First-principles data

HSE run on O6 Pa1 Sb1 Tl2 in Fm-3m, no. 225 finished: calculated E_g (direct) = 3.18 eV, bandgap calculated with spin–orbit coupling (SOC) = 3.05 eV, calculated SOC-corrected minimum direct gap = 3.09 eV
HSE run on B1 Ni1 Se3 in C2/m, no. 12 finished: calculated E_g (direct) = 0.60 eV, bandgap calculated with spin–orbit coupling (SOC) = 0.26 eV, calculated SOC-corrected minimum direct gap = 0.45 eV
HSE run on CsPbPdCl6 in C2 finished: calculated E_g (direct) = 2.11 eV
r²SCAN run on N4 Si2 Ti1 in P21/m, no. 11 finished: calculated E_g (direct) = 2.44 eV
HSE run on La1 N4 Rb2 Re1 in I-4, no. 82 finished: calculated E_g (direct) = 2.92 eV, bandgap calculated with spin–orbit coupling (SOC) = 2.85 eV, calculated SOC-corrected minimum direct gap = 2.87 eV
HSE run on Al1 Ca3 N3 in P21/c, no. 14 finished: calculated E_g (direct) = 3.77 eV, bandgap calculated with spin–orbit coupling (SOC) = 3.64 eV
r²SCAN+rVV10 run on Y2B6O10(OH)4·H2O in C2/c finished: calculated E_g (direct) = 6.54 eV
r²SCAN run on H1 Na2 P1 Zn1 in P21/m, no. 11 finished: calculated E_g (direct) = 2.06 eV
HSE run on SrTi2O5 in Cmcm finished: calculated E_g (direct) = 3.94 eV, bandgap calculated with spin–orbit coupling (SOC) = 3.92 eV
HSE run on Cl6 Cs1 Pb1 Y1 in P312, no. 149 finished: calculated E_g (direct) = 5.64 eV, bandgap calculated with spin–orbit coupling (SOC) = 4.62 eV, calculated SOC-corrected minimum direct gap = 4.62 eV
HSE run on Ba1 N7 Si4 Yb1 in P63mc, no. 186 finished: calculated E_g (direct) = 3.58 eV
HSE run on CsPbMoF6 in Imma finished: calculated E_g (direct) = 3.36 eV
HSE run on Cl6 Cs1 In2 Pu1 in P1, no. 1 finished: calculated E_g (direct) = 3.19 eV
GW (G₀W₀@r²SCAN) run on γ-dicalcium silicate finished: calculated E_g (direct) = 7.37 eV, quasiparticle weight at the valence band maximum = 0.80, quasiparticle weight at the conduction band minimum = 0.86
HSE run on As4 Ba2 Be2 Ce1 in C2/m, no. 12 finished: calculated E_g (direct) = 1.21 eV, bandgap calculated with spin–orbit coupling (SOC) = 0.87 eV
HSE run on Ba1 Sb1 Te3 in P212121, no. 19 finished: calculated E_g (direct) = 1.13 eV
HSE run on α-HoSF (remark: 4f levels left out) finished: calculated E_g (direct) = 2.21 eV
HSE run on CsNdSnS4 in P21/m (remark: 4f levels left out) finished: calculated E_g (direct) = 3.14 eV, bandgap calculated with spin–orbit coupling (SOC) = 3.03 eV, calculated SOC-corrected minimum direct gap = 3.14 eV
HSE run on La3MnInS7 in P63 finished: calculated E_g (direct) = 3.15 eV
HSE run on Al1 In1 Na2 S4 in I-4, no. 82 finished: calculated E_g (direct) = 3.79 eV
HSE run on Ba1 Cl4 H2 in Fddd, no. 70 finished: calculated E_g (direct) = 6.99 eV, bandgap calculated with spin–orbit coupling (SOC) = 6.92 eV
r²SCAN run on Ir1 Li5 O4 in C2/m, no. 12 finished: calculated E_g (direct) = 0.61 eV, bandgap calculated with spin–orbit coupling (SOC) = 0.45 eV
HSE06+D3 run on chalcopyrite InGaP2 finished: calculated E_g (direct) = 2.22 eV, bandgap calculated with spin–orbit coupling (SOC) = 2.19 eV, calculated density = 4.64 g/cm³, signed distance to the hull of all other phases (positive above) = 10 meV atom⁻¹ [experiment: Ga0.5In0.5P (alloy, F-43m): band gap 1.9 eV (298 K, direct, random alloy (disordered Ga/In))]
r²SCAN run on Cl1 O3 Te1 Y1 in Pnma, no. 62 finished: calculated E_g (direct) = 4.47 eV, bandgap calculated with spin–orbit coupling (SOC) = 4.37 eV
HSE run on Au1 Ca2 P1 in R-3m, no. 166 finished: calculated E_g (direct) = 0.93 eV, bandgap calculated with spin–orbit coupling (SOC) = 0.41 eV, calculated SOC-corrected minimum direct gap = 0.84 eV
HSE run on Fe1 O4 Zn3 in Amm2, no. 38 finished: calculated E_g (direct) = 0.56 eV
HSE run on Mo1 Ni1 O6 Ti1 in P42nm, no. 102 finished: calculated E_g (direct) = 2.66 eV
PBE0 run on aluminum oxychloride in Pmmn, no. 59 finished: calculated E_g (direct) = 8.23 eV
HSE run on Br7 S1 Sb3 in Cm, no. 8 finished: calculated E_g (direct) = 2.77 eV, bandgap calculated with spin–orbit coupling (SOC) = 2.41 eV, calculated SOC-corrected minimum direct gap = 2.67 eV
r²SCAN+rVV10 run on Br6 Sb1 Y1 in C2, no. 5 finished: calculated E_g (direct) = 3.36 eV, bandgap calculated with spin–orbit coupling (SOC) = 3.03 eV
HSE run on Al1 F6 Na1 Pd1 in P-31c, no. 163 finished: calculated E_g (direct) = 4.62 eV
HSE run on Na1 Nb1 S6 in Cc, no. 9 finished: calculated E_g (direct) = 2.58 eV, bandgap calculated with spin–orbit coupling (SOC) = 2.49 eV